Computed values

Within r²SCAN, monoclinic Ir₂Y₂Ge (C2/c) is found to have a Re εr at 633 nm wavelength of 1.4 and an ε2 at 633 nm of 15. The Oᵢ[0] defect in trigonal V₂Hf₃Se₉Te (P3m1) (45-atom cell) was studied in rVV10 (remark: doubtful), where its DOS within ~0.4 eV of EF equals 0.454 states/eV per atom, its near-EF spin polarization equals 61.55 % and its total spin magnetic moment of the cell equals 7.004 μ_B. orthorhombic Zn₃Y₂Si (Pmc2₁) was studied in r²SCAN, where its single-crystal elastic constant C11 equals 170 GPa, its single-crystal elastic constant C12 equals 49.7 GPa, its single-crystal elastic constant C13 equals 54.2 GPa, its single-crystal elastic constant C22 equals 167 GPa, its single-crystal elastic constant C23 equals 51.8 GPa and its single-crystal elastic constant C33 equals 110 GPa. Mobile holes (h⁺) in orthorhombic Nb₂SrO₄ (Pbcm) was studied in r²SCAN + SOC, where its absolute Seebeck coefficient S(T = 300 K) at doping level N = 1e+18 cm⁻³ equals 440 μV/K, its absolute Seebeck coefficient S(T = 300 K) at doping level N = 1e+19 cm⁻³ equals 247 μV/K, its absolute Seebeck coefficient S(T = 300 K) at doping level N = 1e+20 cm⁻³ equals 92 μV/K and its absolute Seebeck coefficient S(T = 300 K) at doping level N = 1e+21 cm⁻³ equals 25 μV/K. Ra2SrCl6 (Immm) was studied in HSE06, where its calculated energy gap equals 6.47 eV. rhombohedral SrB₂S₄ (R-3) was studied in r²SCAN, where its highest LO frequency of the IR-active modes equals 964 cm^-1. trigonal sulfur (P3₂21) was studied in r²SCAN+rVV10 shifted to the HSE06 gap, where its ordinary refractive index at 589 nm equals 2.21 and its refractive index at 589 nm for light polarized along c equals 3.00. Experiment gives S (Fddd) a refractive index of 2.038 (native sulphur). Experiment gives S (amorphous) a refractive index of 1.998 (at 589 nm, 298 K). Within HSE06 + SOC, mobile holes (h⁺) in rhombohedral AlAuS₂ (R-3m) is found to have an absolute Seebeck coefficient S(T = 300 K) at doping level N = 1e+18 cm⁻³ of 621 μV/K, an absolute Seebeck coefficient S(T = 300 K) at doping level N = 1e+19 cm⁻³ of 424 μV/K, an absolute Seebeck coefficient S(T = 300 K) at doping level N = 1e+20 cm⁻³ of 233 μV/K and an absolute Seebeck coefficient S(T = 300 K) at doping level N = 1e+21 cm⁻³ of 88 μV/K. apatite-type Os₃Ba₅O₁₅Cl was studied in r²SCAN, where its per-axis rms displacement of Ba atoms from equilibrium at 0 K equals 0.039 angstrom, its per-axis rms displacement of Os atoms from equilibrium at 0 K equals 0.031 angstrom, its per-axis rms displacement of Cl atoms from equilibrium at 0 K equals 0.070 angstrom and its per-axis rms displacement of O atoms from equilibrium at 0 K equals 0.064 angstrom. Lu3Ru (Pnma) was studied in r²SCAN, where its shortest Lu–Ru bond length equals 2.66 angstrom. barium gadolinium niobate double perovskite (I4/m) was studied in r²SCAN, where its energy above hull (E_hull) equals 0.0 meV/atom, its cohesive energy equals 6.50 eV/atom and its mass density equals 6.71 g cm⁻³. monoclinic TiPdSr₂O₆ (P2₁/c) was studied in HSE06, where its calculated minimum direct band gap equals 2.36 eV and its calculated band gap with SOC equals 2.32 eV. Cs2Te3 (Cmc21) was studied in r²SCAN+rVV10, where its ΔEf equals -0.92 eV/atom. monoclinic NiRu₅Si₆ (C2/m) (-1% uniaxial strain along [010]) was studied in PBEsol+DMFT, where its calculated energy gap equals 0.00 eV. Within r²SCAN+rVV10 with HSE06 band edges, the NaHoS₂(10-14)/CuInS₂(110) heterojunction, lattice match 2 (remark: 4f levels left out) is found to have a valence band offset (NaHoS₂ relative to CuInS₂) of -1.34 eV and a conduction band offset (NaHoS₂ relative to CuInS₂) of 0.581 eV. Within HSE06, monoclinic Pu₂CeTl₃S₆ (C2/m) is found to have a calculated energy gap of 2.33 eV. Within r²SCAN, Bi substituting for S (5-fold site) in BaS3 (Aea2) (1 in 24) is found to have a calculated highest occupied to lowest unoccupied eigenvalue gap of 0.456 eV. Within r²SCAN, orthorhombic HfDy₂S₅ (Pnma) is found to have a volume per atom of 20.1 Å^3/atom. Within r²SCAN, orthorhombic iron silicon sulfide (Pnma) is found to have a bandgap pressure coefficient αP of -24.3 meV/GPa, a calculated change in band gap per unit volumetric strain of 1.69 eV, a calculated slope of the minimum direct gap vs. ln(V/V0) of 0.99 eV, a d ln μ/d ln V of the magnetic moment μ of 0.22 and a hydrostatic bulk modulus of 69.5 GPa. Within r²SCAN, the (021) surface of Ga7BN8 (Cm) is found to have a surface energy σ of 1.65 J/m^2. trigonal NpTlLiCl₆ (P-31c) was studied in r²SCAN+rVV10, where its magnitude of the Np spin magnetic moment with spin-orbit coupling equals 2.72 μ_B and its total spin magnetic moment with spin-orbit coupling equals 2.87 μB per formula unit. Within r²SCAN+rVV10, Si₂₄.₈Zr₇.₁La₅.₆O₄₃.₁N₁₉.₄ glass (remark: a learned potential made the glass) is found to have a ρ of 3.92 g cm⁻³. Within r²SCAN+U, monoclinic TiBaF₅ (C2/c) is found to have a shear modulus G of 13.9 GPa, a Young's modulus E of 38.3 GPa, a Poisson's coefficient ν of 0.38, a mass density of 3.58 g cm⁻³, a hydrostatic bulk modulus of 52.0 GPa and a universal elastic anisotropy (AU) of 28. Within r²SCAN, Bi2ZnO6 (P-31m) is found to have a per-axis rms displacement of Bi atoms from equilibrium at 298 K of 0.074 angstrom, a per-axis rms displacement of Zn atoms from equilibrium at 298 K of 0.098 angstrom and a per-axis rms displacement of O atoms from equilibrium at 298 K of 0.087 angstrom. Within r²SCAN shifted to the HSE06 gap, monoclinic NpCe₂Na₃N₆ (C2/m) is found to have an index of refraction at 589 nm for light polarized perpendicular to the ab-plane of 2.37, a refractive index na at 589 nm of 3.05 and a nb(589 nm) of 3.05. monoclinic C₆H₁₄ClNO₆ (P2₁) was studied in r²SCAN+rVV10, where its single-crystal elastic constant C11 equals 20.0 GPa, its single-crystal elastic constant C12 equals 12.2 GPa, its single-crystal elastic constant C13 equals 8.8 GPa, its single-crystal elastic constant C22 equals 29.0 GPa, its single-crystal elastic constant C23 equals 7.6 GPa and its single-crystal elastic constant C33 equals 25.4 GPa. Within r²SCAN, orthorhombic In₃Zr₂Mg (Cmmm) (remark: metallic, and in good metals electrons carry most of the heat) is found to have a bulk/shear modulus ratio of 1.62, a speed of sound (longitudinal) of 4.75 km s⁻¹, a shear sound velocity of 2.76 km s⁻¹, a Debye velocity of 3.07 km s⁻¹, a Debye temperature θD of 327 K and a κ_min of 0.73 W/(m·K). Within PET-OMAD-S (machine-learned potential), hexagonal ScY₂Si₆ (P6/mmm) (remark: without LO-TO splitting) is found to have a highest-frequency Γ mode without LO–TO splitting of 478 cm^-1. The Laᵢ defect in rhombohedral WLa₆O₁₂ (R-3) was studied in HSE06, where its E(2+/3+) - E_VBM equals 3.01 eV and its E_CBM - E(2+/3+) equals 1.56 eV. Within PET-OMat-S (machine-learned potential), Zr8Ir5RhPd2 (Cm) is found to have an incompressibility of 163 GPa. tetragonal BiAgSr₂ (P4/mmm) (started as P4/mmm (form 1)) was studied in GGA-PBEsol, where its ΔEf equals -0.53 eV/atom. The (010) surface of orthorhombic Sn₃PbTe₄ (Cmmm) (outermost layer PbSnTe₂, subsurface Sn₂Te₂, from the bulk band edges) was studied in r²SCAN+rVV10, where its surface ionization energy equals 3.72 eV.